DFT results

hexagonal Pt5Al (space group P-62m, #189) by DFT (r2SCAN) → unit-cell volume 90.22 Å³, number of formula units Z 1
tetragonal Pb2SbI (space group P4/mmm, #123) by PET-MAD-S 1.6 (machine-learned potential) → unit-cell volume 140.9 Å³, number of atoms in the cell 4, volume per atom 35.22 Å³
orthorhombic Mg3ZnO4 (space group Cmmm, #65) by PBE+D3 → unit-cell volume 151.8 Å³, number of formula units Z 2
Pd3Cd (space group Pm-3m) by LAK → unit-cell volume 69.77 Å³, number of formula units Z 1